compound & symmetry & functional & remark & result \\
\hline
GeSbSe & C2/m & r2SCAN+rVV10 & - & magnetic moment per formula unit 0.00 μB \\
MnFe$_{2}$Si & Fm$\bar{3}$m & BEEF-vdW & other calculations of this phase find no net moment & net moment 3.00 μB/formula unit \\
K$_{2}$CuV$_{2}$O$_{7}$ & P$\bar{4}$2$_{1}$m & r2SCAN+rVV10 & - & magnetic moment 0.00 μB per formula unit \\
scheelite-type NaBiMo$_{2}$O$_{8}$ & I$\bar{4}$ & r²SCAN & - & total magnetic moment per formula unit 0.00 μB \\
AlGe$_{2}$Si$_{2}$As & P3m1 & HSEsol & - & magnetic moment 0.00 μB/formula unit \\
NaNp$_{2}$F$_{8}$ & P$\bar{1}$ & r2SCAN+U & - & total magnetic moment 7.00 μB/formula unit \\
spinel CuCr$_{2}$Se$_{4}$ & - & GGA-PBEsol & - & total spin moment 5.11 μB/formula unit \\
CsFeScS$_{3}$ & Cmcm & r²SCAN & - & net magnetic moment 0.00 μB/formula unit \\
CrTiBr$_{6}$ & P$\bar{3}$1c & r2SCAN+U+rVV10 & - & total spin moment per formula unit 0.00 μB \\
FeScO$_{3}$ & P6$_{3}$/mmc & r2SCAN+U & - & total magnetic moment 0.00 μB per formula unit \\
La16MnIr15O48 & P-1 & r²SCAN & the magnetic order is undecided & magnetic moment 4.0 μB per formula unit \\
WCo$_{2}$ & Fd$\bar{3}$m & SCAN & another spin order may be lower & magnetic moment 3.78 μB per formula unit \\
CoRuAl$_{2}$ & Fm$\bar{3}$m & r²SCAN & - & total magnetic moment per formula unit 0.00 μB \\
La3Ag & P4/mmm & r²SCAN & the magnetic order is undecided & net magnetic moment 0.87 μB/formula unit \\
Fe$_{4}$Pt$_{5}$ & I4/mmm & GGA-PBEsol & - & total spin moment 12.70 μB per formula unit \\
AsSeI & P3m1 & r2SCAN+rVV10 & - & total spin moment 0.00 μB per formula unit \\
LiV$_{3}$Fe$_{2}$O$_{8}$ & R3m & r²SCAN & another spin order may be lower & total magnetic moment 5.99 μB/formula unit \\
Bi$_{3}$SbSe$_{6}$ & P2$_{1}$/m & r2SCAN+rVV10 & - & total spin moment per formula unit 0.00 μB \\
BaReF6 & R-3m & HSE & - & magnetic moment 3.00 μB/formula unit \\
MnFe2Ge & Fm-3m & GGA-PBEsol & other calculations of this phase find no net moment & magnetic moment 3.01 μB per formula unit \\
Mn$_{4}$Bi$_{3}$Sb & P6$_{3}$/mmc & r²SCAN & - & total magnetic moment per formula unit 15.63 μB \\
alpha-titanium carbosilicide & - & rVV10 & - & magnetic moment per formula unit 0.00 μB \\
SnMo$_{2}$O$_{6}$ & C2/c & r2SCAN+U+rVV10 & the magnetic order is undecided & total magnetic moment per formula unit 2.00 μB \\
NdBN$_{3}$H$_{3}$ & P6$_{3}$/m & r²SCAN & 4f moments left out & magnetic moment 0.00 μB/formula unit \\
KHgPdF$_{6}$ & C2 & r²SCAN & - & total magnetic moment per formula unit 1.00 μB \\
cubic Laves phase MgCu$_{2}$ & - & r²SCAN & - & total spin moment 0.00 μB per formula unit \\
Sr$_{3}$FeGe$_{2}$O$_{8}$ & C2/c & r²SCAN & another spin order may be lower & magnetic moment 4.00 μB per formula unit \\
Cs$_{2}$(NO$_{3}$)Br & Imm2 & rev-vdW-DF2 & - & magnetic moment 0.00 μB per formula unit \\
SmLa2O4Cl & P4/mmm & PBEsol+SOC & another spin order may be lower & total magnetic moment per formula unit 4.96 μB \\
MnCuAuAl & F$\bar{4}$3m & r²SCAN & - & net moment per formula unit 3.99 μB \\
BaMn$_{2}$PBi & I4mm & rMS-RPBEl & not the ground state & total spin moment per formula unit 4.46 μB \\
Sr$_{2}$CuNpO$_{6}$ & C2/m & r²SCAN & - & net magnetic moment 0.00 μB per formula unit \\